Simulation summary

formula  space group  functional  remark  result
Ti$_5$Co$_4$Ni  P4/mmm  DFT-r2SCAN  metallic, and in good metals electrons carry most of the heat  B/G 2.07; longitudinal acoustic velocity 6.33 km/s; transverse wave speed c$_T$ 3.43 km/s; mean sound speed 3.83 km/s; Debye temp. 480 K; minimum lattice thermal conductivity 1.3 W/m-K
La$_2$Rh$_3$IrP$_4$  P-4m2  DFT-r2SCAN  -  ρλ figure of merit along the worst transport axis 45.7 ×10⁻¹⁶ Ω m²